Ti3Zn5 [I4/mmm] was studied in DFT (r2SCAN), where its formation enthalpy equals -0.20 eV per atom.